| Crystal | Symmetry | Theory | Result |
|---|---|---|---|
| Zr6Os7Al16 | Fm-3m | r²SCAN | shear modulus 77.6 GPa; elastic modulus (E) 202 GPa; Poisson's ratio 0.30; density 8.21 g/cc; bulk modulus under hydrostatic loading 170 GPa; universal elastic anisotropy index 1.2 |
| Sr3Rh2 | Cmmm | r²SCAN | shear modulus 17.3 GPa; elastic modulus (E) 44.4 GPa; Poisson's ratio 0.28; density 4.80 g/cc; bulk modulus under hydrostatic loading 32.0 GPa; universal elastic anisotropy index 0.75 |
| V5Al4 | I4/mmm | r²SCAN | shear modulus 81.2 GPa; elastic modulus (E) 201 GPa; Poisson's ratio 0.24; density 4.71 g/cc; bulk modulus under hydrostatic loading 129 GPa; universal elastic anisotropy index 1.3 |
| Hg3AsS4Br | P63mc | r²SCAN | shear modulus 13.6 GPa; elastic modulus (E) 34.9 GPa; Poisson's ratio 0.28; density 6.26 g/cc; bulk modulus under hydrostatic loading 20.8 GPa; universal elastic anisotropy index 1.8 |
| HfTa3Si2 | Fmm2 | r²SCAN | shear modulus 130 GPa; elastic modulus (E) 323 GPa; Poisson's ratio 0.24; density 13 g/cc; bulk modulus under hydrostatic loading 206 GPa; universal elastic anisotropy index 0.19 |
| MgAu2 | Cmcm | r²SCAN | shear modulus 30 GPa; elastic modulus (E) 81 GPa |
| Ti4Mo3Zn | Pmmm | r²SCAN | shear modulus 43.9 GPa; elastic modulus (E) 121 GPa; Poisson's ratio 0.37; density 7.23 g/cc; bulk modulus under hydrostatic loading 160 GPa; universal elastic anisotropy index 0.57 |
| Mn4Ni7Sn6 | Im-3m | r²SCAN | shear modulus 46 GPa; elastic modulus (E) 123 GPa |